{"compound": "LaYRu4", "space_group": "F-43m", "method": "DFT-r2SCAN", "remark": "the magnetic order is undecided", "M_tot [μB per formula unit]": 0.54}